First-principles data

| compound | space group | system | functional | result |
|---|---|---|---|---|
| In3GaN4 | I-42m | +3% biaxial strain in the (001) plane, other dimensions held | r²SCAN | energy relative to the unstrained cell 24.14 meV/atom; mean in-plane stress, positive in tension 8.621 GPa |
| tetragonal Ag-Pt compound AgPt | P4/mmm | (3,3) superlattice | r²SCAN | volume 16.1 Å³/atom |